1. BiGaF6 (R-3, No. 148): r2SCAN unit-cell volume (hexagonal axes) 348.8 Å³, number of formula units Z 3
2. CuNiS2 (I-42d, No. 122): r2SCAN cell volume V (16 atoms) 269.9 Å³
3. YPd6Ga4 (P-6m2): r2SCAN cell volume V (Z = 1) 178.2 Å³, volume per atom 16.20 Å³
4. ordered Hf0.5Zr0.5S2 (C2/m, No. 12): rev-vdW-DF2 unit cell volume 266.1 Å³, number of atoms in the cell 12
5. VP2O7 (P2_1, No. 4): r2SCAN unit cell volume (Z = 2) 251.4 Å³
6. CaGaAlTe4 (I222): MACE-MPA-0 (machine-learned potential) cell volume V 456.7 Å³, number of formula units Z 2
7. K2Bi2Al2O7 (P-3m1): r2SCAN conventional cell volume (Z = 1) 230.2 Å³
8. TiV2N3 (P-3m1, No. 164): r2SCAN cell volume V (Z = 1) 55.02 Å³, volume per atom 9.170 Å³
9. Zn15PdSn8O32 (P-1): r2SCANh cell volume V 648.5 Å³, number of atoms in the cell 56
10. Ta2Ti3Mn (R-3m): AM05 volume of the conventional unit cell (hexagonal axes, 18 atoms) 278.7 Å³, volume per atom 15.48 Å³
11. SnGeSi10 (Cm, No. 8): PBE unit cell volume 521.6 Å³, number of atoms in the cell 24
12. NaHgF3 (R3c): r2SCAN conventional cell volume (hexagonal axes, Z = 6) 439.4 Å³, volume per atom 14.65 Å³
13. Au4Si (C222_1, No. 20): PBEsol volume of the conventional unit cell 357.1 Å³, number of formula units Z 4, volume per atom 17.85 Å³
14. C20H12F6O4 (P-1, No. 2): r2SCAN+rVV10 cell volume 409.9 Å³, number of atoms in the cell 42, volume per atom 9.760 Å³
15. Cu4Se5S (Pmmn, No. 59): r2SCAN unit cell volume 386.0 Å³, number of formula units Z 2, volume per atom 19.30 Å³
16. Co2NiZn7O10 (P3m1, No. 156): PBE+U cell volume V 247.4 Å³, number of formula units Z 1, volume per atom 12.37 Å³